Calculated properties

## MnTaB3 in Cmcm, no. 63
r²SCAN results
cell volume V: 178.0 Å³
number of formula units Z: 4

## ZnAgCr4Se8 in F-43m, no. 216
PET-OMat-S (machine-learned potential) results
cell volume V (56 atoms): 1207 Å³

## GaCrMoC in P-3m1, no. 164
PET-OMat-S (machine-learned potential) results
cell volume V (Z = 2): 98.89 Å³
volume per atom: 12.36 Å³

## MoLa6O12 in R-3, no. 148
r²SCAN+rVV10 results
volume of the unit cell (hexagonal axes, Z = 3): 902.9 Å³

## CuCsSe in Cmcm, no. 63
MACE-MPA-0 (machine-learned potential) results
unit cell volume (Z = 4): 530.9 Å³

## Ta5As2P3 in P-6m2, no. 187
PET-OMat-S (machine-learned potential) results
unit cell volume: 165.5 Å³
number of formula units Z: 1

## Al2BiAs in P-4m2
PBE results
volume of the unit cell (Z = 1): 112.1 Å³
volume per atom: 28.02 Å³

## Cu6Si2N in Fm-3m, no. 225
r²SCAN-L results
conventional cell volume: 432.5 Å³
number of formula units Z: 4

## TaBSe in R-3m, no. 166
rev-vdW-DF2 results
unit-cell volume (hexagonal axes): 270.2 Å³
number of atoms in the cell: 18

## SiSn in P6_3/mmc, no. 194
PBE results
volume of the unit cell: 93.80 Å³
number of formula units Z: 2
volume per atom: 23.45 Å³

## IrNi3Co4 in P2/m, no. 10
SevenNet-l3i5 (machine-learned potential) results
cell volume V: 90.77 Å³
number of formula units Z: 1

## Ni2KF6 in Fm-3m, no. 225
PBE+U results
unit cell volume: 499.3 Å³
number of formula units Z: 4